DFT results

r2SCAN+rVV10 predicts that SiAsS in P-1 has a cell volume of 139.4 Å³ and a number of formula units Z of 2.